- Mo2Al3 in P4/m, No. 83: PBEsol+DMFT linear specific heat coefficient γ 9.275 mJ/(mol K²)